DFT results

Calculations on Li3SO4H (P2_1/m) with r²SCAN+rVV10 yield an E_hull of 41 meV atom⁻¹, a cohesive energy of the solid of 4.26 eV/atom and a density of 2.16 g/cc.
With r2SCAN meta-GGA, we obtain for LaYCu2O2Se2 (P4mm) an E_hull of 19 meV atom⁻¹, a cohesive energy of the solid of 5.51 eV/atom and a density of 6.55 g/cc.
With r2SCAN meta-GGA, we obtain for Nb4Ag2O11 (R3c) an E_hull of 5 meV atom⁻¹, a cohesive energy of the solid of 6.11 eV/atom and a density of 6.12 g/cc.
With r2SCAN meta-GGA, we obtain for Na3GaCr2Se6 (C2/m) an E_hull of 43 meV atom⁻¹, a cohesive energy of the solid of 3.38 eV/atom and a density of 4.72 g/cc.
With r²SCAN+rVV10, we obtain for ZnBiO2F (P2_1/m) an E_hull of 73 meV atom⁻¹, a cohesive energy of the solid of 3.96 eV/atom, a density of 7.55 g/cc and an energy of formation including the spin-orbit interaction of -1.717 eV/atom.
With r²SCAN+rVV10, we obtain for RhBa4I3 (P2/c) an E_hull of 0.0 meV atom⁻¹, a cohesive energy of the solid of 3.68 eV/atom, a density of 5.11 g/cc and an energy of formation including the spin-orbit interaction of -1.282 eV/atom.
Calculations on BiBa3KO6 (R-3c) with r2SCAN meta-GGA yield an E_hull of 0.0 meV atom⁻¹, a cohesive energy of the solid of 4.64 eV/atom, a density of 6.31 g/cc and an energy of formation including the spin-orbit interaction of -2.211 eV/atom.
Calculations on ZnBaSi3O8 (P-1) with r2SCAN meta-GGA yield an E_hull of 0.0 meV atom⁻¹, a cohesive energy of the solid of 6.01 eV/atom and a density of 3.64 g/cc.
With r2SCAN meta-GGA, we obtain for GaLi3SiO5 (Pna2_1) an E_hull of 0.0 meV atom⁻¹, a cohesive energy of the solid of 5.18 eV/atom and a density of 3.26 g/cc.
With r²SCAN+rVV10, we obtain for GaInFr2I6 (Fm-3m) an E_hull of 42 meV atom⁻¹, a density of 5.41 g/cc and an energy of formation including the spin-orbit interaction of -1.028 eV/atom.
Calculations on CrPbTeO6 (C2) with r2SCAN meta-GGA yield an E_hull of 18 meV atom⁻¹, a cohesive energy of the solid of 4.38 eV/atom, a density of 6.51 g/cc and an energy of formation including the spin-orbit interaction of -1.485 eV/atom.
Calculations on Rb2NdPuO6 (Fm-3m) with r2SCAN meta-GGA (remark: 4f levels left out) yield an E_hull of 0.0 meV atom⁻¹, a density of 6.52 g/cc and a total moment (4f moments not included) of 0.00 μB per formula unit.